Calculated properties

formula & symmetry & system & theory & remark & result & experiment \\
\hline
AgZnMn$_{4}$Se$_{8}$ & F-43m & - & r²SCAN & - & heat capacity C$_{v}$ at 50 K 127 J/(mol K); heat capacity C$_{v}$ at 100 K 245 J/(mol K); heat capacity C$_{v}$ at 200 K 316 J/(mol K); heat capacity C$_{v}$ at 298 K 333 J/(mol K); heat capacity C$_{v}$ at 600 K 346 J/(mol K); heat capacity C$_{v}$ at 1000 K 347 J/(mol K) & - \\
Ti$_{5}$Sn$_{3}$ & P6$_{3}$/mcm & - & a learned potential, harmonic, at constant volume, without any electrons' part, on a structure that the potential relaxed and DFT didn't & - & MLIP harmonic C$_{V}$(298 K) 185.6 J/(mol K) & - \\
alumina (Al2O3) & C2/m & - & r²SCAN & - & 50 K vibrational entropy 0.5 J/(mol K); 100 K vibrational entropy 5.5 J/(mol K); 200 K vibrational entropy 27.5 J/(mol K); 298 K vibrational entropy 54.0 J/(mol K); 600 K vibrational entropy 121.0 J/(mol K); 1000 K vibrational entropy 180.0 J/(mol K) & Al2O3 (phase not stated): standard entropy 50.9 J/(mol K) (298 K) \\
Ge$_{3}$As$_{6}$S & C2/m & - & PET-MAD, harmonic, at constant volume, on a structure that the potential relaxed and DFT didn't & - & MLIP harmonic C$_{V}$(298 K) 233 J/(mol K) & - \\
SiTeSe & C2/m & - & r2SCAN+rVV10 & - & hull distance 112 meV atom⁻¹; crystal binding energy relative to isolated atoms 3.52 eV/atom; electronic density of states at the Fermi level N(E$_{F}$) 0.35 per eV per atom; bare electronic specific heat coefficient γ 2.46 mJ/(mol K²); crystallographic density D$_{x}$ 4.41 g/cc; spin-orbit-corrected formation energy per atom -0.182 eV/atom & - \\
NbCo$_{3}$NiAg & Cc & - & PBEsol+DMFT & - & Sommerfeld constant 32.652 mJ/(mol K²) & - \\
AsPO$_{5}$ & P2$_{1}$2$_{1}$2$_{1}$ & - & r²SCAN & - & heat capacity C$_{v}$ at 50 K 7.7 J/(mol K); heat capacity C$_{v}$ at 100 K 30.8 J/(mol K); heat capacity C$_{v}$ at 200 K 77.0 J/(mol K); heat capacity C$_{v}$ at 298 K 107.1 J/(mol K); heat capacity C$_{v}$ at 600 K 149.1 J/(mol K); heat capacity C$_{v}$ at 1000 K 164.5 J/(mol K) & - \\
amorphous Sn78Si22 oxide & - & - & r2SCAN+rVV10 & a learned potential made the glass & S$_{vib}$(300 K) 2.21 k_B per atom; E$_{ZPE}$ 76.5 meV atom⁻¹ & - \\
Sc5MgAl4 & P4/mmm & - & r²SCAN & - & hull distance 20 meV atom⁻¹; crystal binding energy relative to isolated atoms 4.01 eV/atom; electronic density of states at the Fermi level N(E$_{F}$) 0.48 per eV per atom; bare electronic specific heat coefficient γ 11.3 mJ/(mol K²); crystallographic density D$_{x}$ 2.98 g/cc & - \\
HfNbIn & I4mm & - & PBEsol+DMFT & - & Sommerfeld constant 8.991 mJ/(mol K²) & - \\
RbCu$_{2}$F$_{4}$ & I4$_{1}$/a & - & r²SCAN & - & hull distance 99 meV atom⁻¹; crystal binding energy relative to isolated atoms 3.71 eV/atom; electronic density of states at the Fermi level N(E$_{F}$) 0.45 per eV per atom; bare electronic specific heat coefficient γ 7.42 mJ/(mol K²); crystallographic density D$_{x}$ 4.45 g/cc & - \\
HfZr$_{2}$Ti & I-4m2 & - & r²SCAN & - & hull distance 127 meV atom⁻¹; crystal binding energy relative to isolated atoms 5.50 eV/atom; electronic density of states at the Fermi level N(E$_{F}$) 1.33 per eV per atom; bare electronic specific heat coefficient γ 12.56 mJ/(mol K²); crystallographic density D$_{x}$ 7.84 g/cc; spin-orbit-corrected formation energy per atom 0.101 eV/atom & - \\
Y4CSe & C2/c & - & r²SCAN & - & hull distance 76 meV atom⁻¹; crystal binding energy relative to isolated atoms 5.30 eV/atom; electronic density of states at the Fermi level N(E$_{F}$) 0.55 per eV per atom; bare electronic specific heat coefficient γ 7.68 mJ/(mol K²); crystallographic density D$_{x}$ 4.80 g/cc & - \\
Co3NiAlSi3 & R3 & double counting: fixed, bands: r2scan, kelvin: 600 & r2SCAN+DMFT at 600 K with a fixed double counting & - & DMFT magnetic-ion character of the band-edge states (lesser of the two edge values, 0 if there is no gap or a broad band defines it) 0.00 %; electronic heat capacity coefficient by DMFT 2.4 mJ/(mol K²) & - \\
Cu5Zn7Ga & Imm2 & - & r²SCAN & - & hull distance 82 meV atom⁻¹; crystal binding energy relative to isolated atoms 2.55 eV/atom; electronic density of states at the Fermi level N(E$_{F}$) 0.18 per eV per atom; bare electronic specific heat coefficient γ 5.5 mJ/(mol K²); crystallographic density D$_{x}$ 7.89 g/cc & - \\
MgCr$_{2}$C & P6$_{3}$/mmc & double counting: fixed, bands: pbesol, kelvin: 600 & PBEsol+DMFT at 600 K with a fixed double counting & - & DMFT magnetic-ion character of the band-edge states (lesser of the two edge values, 0 if there is no gap or a broad band defines it) 0.00 %; electronic heat capacity coefficient by DMFT 20 mJ/(mol K²) & - \\